Computed values

YTlTe₂ (P6₃/mmc, No. 194) by hybrid DFT (HSE06) => computed minimum vertical gap between the valence and conduction bands 2.14 eV
W₃Nb (Pm3̄m, No. 221) by DFT (PBEsol) => lowest ω_opt(Γ) (< 0 if imaginary) 102.6 cm^-1
AlIr₂Ge₂ (P3̄m1, No. 164) by DFT (PBEsol) => density 11.72 g/cm³, DOS at the Fermi level 0.23 per eV per atom
PtHfSc (Fddd, No. 70) by DFT (PBE) => atomic volume 20.4 Å³ per atom
Fe3Sn2F13 (P-1) by DFT (PBE) => density 3.70 g/cm³, formation energy with respect to competing phases 8 meV atom⁻¹, cohesive energy 4.22 eV atom⁻¹
Ca2Ag2BiAs (P21/m) by DFT (r2SCAN) => atomic volume 24.0 Å³ per atom
CuAgIrRh (P3m1, No. 156) by PET-MAD-S 1.6 (machine-learned potential) => second-order elastic constant C44 54.14 GPa, Poisson's ratio (Hill) 0.300, speed of sound (longitudinal, polycrystalline) 4.545 km/s, polycrystalline transverse sound velocity 2.431 km/s, ΘD (elastic) 333.1 K
Ir₃NiSr₂ (P6₃/mmc, No. 194) by DFT (r2SCAN) => total magnetic moment per atom 0.32 μB per atom
Cs3NaMo2O8 (P-3m1) by hybrid DFT (HSE06) => atomic volume 21.1 Å³ per atom
rocksalt strontium selenide, -2.4% [110] uniaxial strain by GW (G0W0 from PBE) => computed band gap 3.34 eV; vs measured: unstrained SrSe (NaCl type, Fm-3m): optical gap 3.73 eV (300 K, absorption edge)
HZO (P4̄m2, No. 115), under biaxial strain of +1.5% in the (001) plane by revPBE => strain energy per atom 8.039 meV atom⁻¹, average in-plane normal stress (+ tensile, − compressive) 7.416 GPa
Li5Sn (Immm) by DFT (PBEsol) => density 2.47 g/cm³, DOS at the Fermi level 0.36 per eV per atom
V3CrAl2C2 (P3m1) by DFT (r2SCAN) => bulk modulus K 170 GPa
Pd₂DySi (Pnma, No. 62) by DFT (PBE) => atomic volume 17.7 Å³ per atom
Ba2InRuO6 (Fm-3m) by DFT (r2SCAN) => maximum magnetic moment on an individual atom 1.56 Bohr magnetons, μ0M 0.00 T, magnetic energy difference ΔE = E_other − EFM (lowest-energy other order) -28 meV per magnetic atom
c-boron phosphide by DFT (r2SCAN) => computed band gap 1.44 eV; vs measured: band gap 2.0 eV (298 K)